DFT results

## TlGdS<sub>2</sub> (R-3m, rhombohedral)
r2SCAN+rVV10 results
unit cell volume (hexagonal axes, 12 atoms): 315.4 Å³
volume per atom: 26.28 Å³

## InScO2 (R-3m)
LDA results
unit-cell volume (hexagonal axes): 178.7 Å³
number of atoms in the cell: 12